{"compound": "Sc2S3 (scandium sesquisulfide)", "space_group": "Fddd, no. 70", "method": "r2SCAN", "thermal pressure coefficient along the a axis at room temperature [MPa/K]": 1.8, "thermal pressure slope ∂Pth/∂T along b at room temperature [MPa/K]": 2.0, "temperature derivative of thermal pressure in the c direction at room temperature [MPa/K]": 2.0}